Simulation summary

| Compound | Space group | Method | Result |
|---|---|---|---|
| CaTiN2 | P4/nmm | r2SCAN shifted to the HSE06 gap | long-wavelength refractive index 2.60; high-frequency dielectric constant ε∞ 6.78; index of refraction at 589 nm 2.98; long-wavelength birefringence 0.073; birefringence value (Δn) at λ = 589 nm 0.242; photon energy at which the direct absorption coefficient reaches 1 μm⁻¹ 1.94 eV |
| orthorhombic technetium(VII) oxide (Tc₂O₇) | Pbca | r2SCAN+rVV10 shifted to the HSE06 gap | long-wavelength refractive index 2.21; high-frequency dielectric constant ε∞ 4.87; index of refraction at 589 nm 2.31; long-wavelength birefringence 0.105; birefringence value (Δn) at λ = 589 nm 0.120; Abbe no. 16 |
| trigonal Pu₂O₂(CN₂) | P-3m1 | r2SCAN shifted to the HSE06 gap | long-wavelength refractive index 2.15; high-frequency dielectric constant ε∞ 4.62; index of refraction at 589 nm 2.25; long-wavelength birefringence 0.175; birefringence value (Δn) at λ = 589 nm 0.132; Abbe no. 11 |
| CuSc5S8 | F-43m | r2SCAN shifted to the HSE06 gap | long-wavelength refractive index 2.58; high-frequency dielectric constant ε∞ 6.67; index of refraction at 589 nm 2.90; photon energy at which the direct absorption coefficient reaches 1 μm⁻¹ 2.17 eV; calculated optical absorption onset relative to Eg 0.07 eV; photon energy at which the direct absorption coefficient reaches 10 μm⁻¹ 3.13 eV |
| triclinic C₁₀H₂₀I₈S₄ | P-1 | r2SCAN+rVV10 shifted to the HSE06 gap | long-wavelength refractive index 2.19; high-frequency dielectric constant ε∞ 4.80; index of refraction at 589 nm 2.40; long-wavelength birefringence 0.685; birefringence value (Δn) at λ = 589 nm 0.949; Abbe no. 6.3 |
| Ag3Sc3HfS8 | C2/m | r2SCAN shifted to the HSE06 gap | long-wavelength refractive index 2.63; high-frequency dielectric constant ε∞ 6.93; index of refraction at 589 nm 2.88; long-wavelength birefringence 0.107; birefringence value (Δn) at λ = 589 nm 0.131; photon energy at which the direct absorption coefficient reaches 1 μm⁻¹ 2.55 eV |
| orthorhombic cobalt(III) phosphate (CoPO₄) | Pca2₁ | r2SCAN+U shifted to the HSE06 gap | long-wavelength refractive index 1.76; high-frequency dielectric constant ε∞ 3.11; index of refraction at 589 nm 1.87; long-wavelength birefringence 0.026; birefringence value (Δn) at λ = 589 nm 0.037; Abbe no. 7.6 |
| NaLiZn2Cl6 | C2/c | r2SCAN+rVV10 shifted to the HSE06 gap | long-wavelength refractive index 1.71; high-frequency dielectric constant ε∞ 2.91; index of refraction at 589 nm 1.73; long-wavelength birefringence 0.010; birefringence value (Δn) at λ = 589 nm 0.010; Abbe no. 45 |
| monoclinic KInSe₂ | C2/c | r2SCAN+rVV10 shifted to the HSE06 gap | long-wavelength refractive index 2.22; high-frequency dielectric constant ε∞ 4.94; index of refraction at 589 nm 2.38; long-wavelength birefringence 0.042; birefringence value (Δn) at λ = 589 nm 0.077; photon energy at which the direct absorption coefficient reaches 1 μm⁻¹ 2.58 eV |
| tetragonal AgCuAl₂Te₄ | I-4 | r2SCAN+rVV10 shifted to the HSE06 gap | long-wavelength refractive index 2.78; high-frequency dielectric constant ε∞ 7.74; index of refraction at 589 nm 3.15; long-wavelength birefringence 0.016; birefringence value (Δn) at λ = 589 nm 0.024; photon energy at which the direct absorption coefficient reaches 1 μm⁻¹ 2.24 eV |
| Rb2LiCuH4 | Fddd | r2SCAN shifted to the HSE06 gap | long-wavelength refractive index 1.80; high-frequency dielectric constant ε∞ 3.25; index of refraction at 589 nm 1.89; long-wavelength birefringence 0.076; birefringence value (Δn) at λ = 589 nm 0.111; Abbe no. 12 |
| cubic Tl₄CaU₃O₁₂ | Im-3m | r2SCAN shifted to the HSE06 gap | long-wavelength refractive index 2.26; high-frequency dielectric constant ε∞ 5.12; index of refraction at 589 nm 2.35; Abbe no. 18; photon energy at which the direct absorption coefficient reaches 1 μm⁻¹ 3.42 eV; calculated optical absorption onset relative to Eg 0.34 eV |
| monoclinic K₂ScCrS₄ | P2/m | r2SCAN shifted to the HSE06 gap | long-wavelength refractive index 2.38; high-frequency dielectric constant ε∞ 5.66; index of refraction at 589 nm 2.58; long-wavelength birefringence 0.208; birefringence value (Δn) at λ = 589 nm 0.313; photon energy at which the direct absorption coefficient reaches 1 μm⁻¹ 2.72 eV |
| CsYTe2 | R-3m | r2SCAN shifted to the HSE06 gap + spin-orbit coupling | long-wavelength refractive index 2.45; high-frequency dielectric constant ε∞ 6.02; index of refraction at 589 nm 2.76; long-wavelength birefringence 0.103; birefringence value (Δn) at λ = 589 nm 0.207; photon energy at which the direct absorption coefficient reaches 1 μm⁻¹ 2.57 eV |
| CoCm2(SO4)2(TeO3)2 | P-1 | r2SCAN+U shifted to the HSE06 gap | long-wavelength refractive index 1.85; high-frequency dielectric constant ε∞ 3.41; index of refraction at 589 nm 1.88; long-wavelength birefringence 0.081; birefringence value (Δn) at λ = 589 nm 0.091; Abbe no. 41 |
| monoclinic Ba₃Zr₂MoO₉ | C2/m | r2SCAN+U shifted to the HSE06 gap | long-wavelength refractive index 2.21; high-frequency dielectric constant ε∞ 4.87; index of refraction at 589 nm 2.31; long-wavelength birefringence 0.025; birefringence value (Δn) at λ = 589 nm 0.036; photon energy at which the direct absorption coefficient reaches 1 μm⁻¹ 3.07 eV |